Simulation summary

## SiP2Se6 (R3, No. 146)
HSE06 hybrid DFT results
calculated band gap: 1.78 eV

## CuInSn2SiN4 (P21/c, No. 14)
r²SCAN+rVV10 results
formation energy: -0.29 eV per atom

## CsTl2In3Br6 (C2/m, No. 12)
r²SCAN+rVV10 results
hole mass (at 25° from [101]): 0.48 m_e
hole mass (at 12° from [10−1]): 1.2 m_e
hole mass (along b): 1.2 m_e

## MgAg8Sn2 (C2/m)
r2SCAN meta-GGA results
field gradient Vzz (Mg): -0.21 ×10²¹ V/m²
field gradient's asymmetry (Mg): 0.74
quadrupole coupling size (Mg): 1.03 MHz
highest NQR line (Mg): 0.284 MHz
field gradient Vzz (Sn): 3.25 ×10²¹ V/m²
field gradient's asymmetry (Sn): 0.82

## Tl3Np3PuSe8 (R-3m, No. 166)
r²SCAN+rVV10 results
nearest neighbours (Np–Se): 2.90 Å
nearest neighbours (Pu–Se): 2.91 Å
nearest neighbours (Tl–Se): 3.30 Å

## InAlSb2 (I-42d, No. 122)
r²SCAN+rVV10 results
highest mode slope: 8.3 cm-1/GPa
highest mode Gruneisen parameter: 1.36
least Gruneisen parameter of modes from 50 cm-1: -0.6
bulk modulus: 52 GPa

## Zr5Sb3As (P63/mcm)
PBEsol with spin–orbit coupling results
phonon-limited resistivity at 300 K: 67.0 μΩ cm

## RbHfF5 (Cmce), interstitial H
HSE06 hybrid DFT results
transition level above valence band (+1/-1): 6.38 eV
transition level below conduction band (+1/-1): 2.73 eV